DFT results

| compound | symmetry | case | method | result |
|---|---|---|---|---|
| Ag4In5 | C2/m | Pb substituting for In (10-fold site), 1 in 15 | PBEsol | substitution energy 0.13 eV |
| Ba2Pd6CuP | R-3m | - | PET-OMat-S (machine-learned potential) | atomic volume 21.2 Å^3/atom |